DFT results

Calculations on bilayer NbTe2 with r2SCAN+rVV10 (remark: this method failed a lab check: work of separation) yield an interlayer separation energy of 0.473 J/m^2.
Calculations on a cubic Pd3Sn(100)/hexagonal Tl(10-10) junction with r2SCAN+rVV10 yield a work of interfacial separation of 2.46 J/m^2, a shortest film–substrate distance of 2.74 Å and a contact potential difference V_CPD of 1.40 eV.
Calculations on a monoclinic ZnWO4(110)/rhombohedral CsGeI3(11-20) junction with r2SCAN+rVV10 yield a work of interfacial separation of 0.496 J/m^2, a shortest film–substrate distance of 1.95 Å and an interfacial dipole energy of 0.950 eV.
Calculations on a cubic CaO(100)/monoclinic Zn3Mo2O9(101) junction with r2SCAN+rVV10 yield a work of interfacial separation of 0.852 J/m^2, a shortest film–substrate distance of 1.94 Å and an interfacial dipole energy of -1.71 eV.
Calculations on a cubic TiW(100) [bcc (100)]/cubic HfN(100) junction with r2SCAN+rVV10 yield a work of interfacial separation of 5.04 J/m^2, a shortest film–substrate distance of 2.14 Å and a contact potential difference V_CPD of 1.63 eV.
Calculations on an orthorhombic Ru2Si(100)/hexagonal ZnS(10-10) [4H polytype] junction with r2SCAN+rVV10 (remark: this method failed a lab check: work of separation) yield a work of interfacial separation of 1.95 J/m^2.
Calculations on an orthorhombic Ba2PdF6(100)/tetragonal BaTiO3(100) junction with r2SCAN+rVV10 yield a work of interfacial separation of 1.56 J/m^2, a shortest film–substrate distance of 1.94 Å and an interfacial dipole energy of -0.445 eV.
Calculations on a cubic MgPd(110)/hexagonal Ru(10-10) junction with r2SCAN+rVV10 yield a work of interfacial separation of 3.46 J/m^2, a shortest film–substrate distance of 2.61 Å and a contact potential difference V_CPD of -0.608 eV.
Calculations on P21/m MoTe2(001) on Pmc21 AlGaN2(010) [wurtzite (10-10)] with r2SCAN+rVV10 (remark: this method failed a lab check: work of separation) yield a work of interfacial separation of 0.448 J/m^2.
With r2SCAN+rVV10, we obtain for a rhombohedral MgTiO3(01-12)/cubic GaP(110) junction a work of interfacial separation of 0.577 J/m^2, a shortest film–substrate distance of 1.95 Å and an interfacial dipole energy of -1.00 eV.
With r2SCAN+rVV10, we obtain for In(101) on CaMoO4(001) (scheelite structure) (remark: this method failed a lab check: a work of adhesion's change between two substrates) a work of separation (WoS) of 0.36 J/m^2, an adhesion energy W_ad (capped at twice the metal's surface energy) of 0.36 J/m^2 and a Young's contact angle of 108 degrees.
Calculations on a hexagonal C(0001)/monoclinic SrGa4O7(110) junction with r2SCAN+rVV10 (remark: this method failed a lab check: work of separation) yield a work of interfacial separation of 0.310 J/m^2.